DFT results

| Crystal | Symmetry | Method | Critical tensile strain ε_c at peak stress [%] | Ideal tensile strength along the c axis [GPa] |
|---|---|---|---|---|
| intermetallic HoCu4Al8 | I4/mmm, #139 | r2SCAN | 32 | 17.3 |